Computed values

| compound | space group | theory | log-log slope of magnetic moment versus volume | K [GPa] |
|---|---|---|---|---|
| MnRbHP3O10 | C2, no. 5 | r2SCAN+U | 0.02 | 31.7 |
| NiFe3B2 | Fmm2, no. 42 | DFT (r2SCAN) | 0.71 | 245 |
| Ti2O2F3 | Cc, no. 9 | r2SCAN+U | 0.16 | 104 |
| RhCoSb2 | P-3m1, no. 164 | DFT (r2SCAN) | 15.6 | 127 |
| AlIrSc4 | F-43m, no. 216 | DFT (r2SCAN) | 3.26 | 86.1 |
| ScCo | Pm-3m | DFT (r2SCAN) | 1.86 | 101 |
| AlIrCoV | F-43m, no. 216 | DFT (r2SCAN) | 0.23 | 226 |
| Zn6AgTi5 | Immm, no. 71 | DFT (r2SCAN) | 1.18 | 112 |
| IrCo | Pmmn, no. 59 | DFT (r2SCAN) | 0.89 | 277 |
| RhMnO4 | I41md, no. 109 | r2SCAN+U | 0.99 | 243 |
| HfCrGa5 | P4/mmm | DFT (r2SCAN) | 1.56 | 96.4 |
| ZnMnSc2 | P4/mmm, no. 123 | DFT (r2SCAN) | 0.57 | 69.7 |